First-principles data

| Compound | Symmetry | Case | Method | Remark | Result |
|---|---|---|---|---|---|
| AgCuCdSiSe4 | I-4 | Ag vacancy | DD-RSH-CAM | - | transition level above valence band (0/-1) 0.07 eV; transition level below conduction band (0/-1) 1.78 eV |
| Tb2S3 | Pnma | vacant S site, site 4c at 0.27 0.25 0.2 | DFT-HSE06 | further charges may be stable; 4f levels left out | transition level above valence band (+2/+1) 1.24 eV; transition level below conduction band (+2/+1) 0.08 eV; transition level above valence band (+1/0) 1.30 eV; transition level below conduction band (+1/0) 0.02 eV |
| rutile GeO2 | P42/mnm | F substituting for O | DFT-HSE06 | further charges may be stable | transition level above valence band (+1/0) 3.74 eV; transition level below conduction band (+1/0) 0.02 eV |
| CaY2ZrO6 | R3 | N on O's site, site 9b at 0.01 0.37 0.78 | DFT-HSE06 | - | transition level above valence band (+3/+2) 1.48 eV; transition level below conduction band (+3/+2) 4.75 eV; transition level above valence band (0/-1) 2.36 eV; transition level below conduction band (0/-1) 3.87 eV |
| InSb2S4Cl | C2/m | H in an interstitial position | r2SCAN+rVV10 with HSE06 band edges | further charges may be stable | transition level above valence band (+1/-1) 1.54 eV; transition level below conduction band (+1/-1) 0.66 eV |
| BaAg2PdF6 | C2/m | K substituting for Ba | r2SCAN with HSE06 band edges | - | transition level above valence band (0/-1) 1.20 eV; transition level below conduction band (0/-1) 2.09 eV |
| NaPO3NH3 | P63 | O on N's site | r2SCAN with HSE06 band edges | - | transition level above valence band (+1/-1) 3.80 eV; transition level below conduction band (+1/-1) 3.27 eV |
| LiBa2ReN4 | P21/m | Re vacancy | DFT-HSE06 | - | transition level above valence band (+3/+2) 1.06 eV; transition level below conduction band (+3/+2) 1.76 eV; transition level above valence band (+2/+1) 1.39 eV; transition level below conduction band (+2/+1) 1.43 eV |
| SrCa2BiN | P4/mmm | La substituting for Ca | r2SCAN+rVV10 with HSE06 band edges | - | transition level above valence band (+1/0) 0.82 eV; transition level below conduction band (+1/0) 0.01 eV |
| MgO | - | C substituting for Mg | DD-RSH-CAM | further charges may be stable | transition level above valence band (+2/+1) 4.54 eV; transition level below conduction band (+2/+1) 4.03 eV; transition level above valence band (+1/0) 5.55 eV; transition level below conduction band (+1/0) 3.02 eV; transition level above valence band (0/-2) 6.07 eV; transition level below conduction band (0/-2) 2.50 eV |
| Tb2Ti2O5S2 | I4/mmm | Al on Ti's site | r2SCAN with HSE06 band edges | 4f levels left out | transition level above valence band (0/-1) 0.01 eV; transition level below conduction band (0/-1) 1.89 eV |
| beta-Si3N4 | - | Au substituting for Si | DD-RSH-CAM | - | transition level above valence band (+1/0) 1.07 eV; transition level below conduction band (+1/0) 5.85 eV; transition level above valence band (0/-1) 1.85 eV; transition level below conduction band (0/-1) 5.07 eV; transition level above valence band (-1/-2) 2.75 eV; transition level below conduction band (-1/-2) 4.16 eV |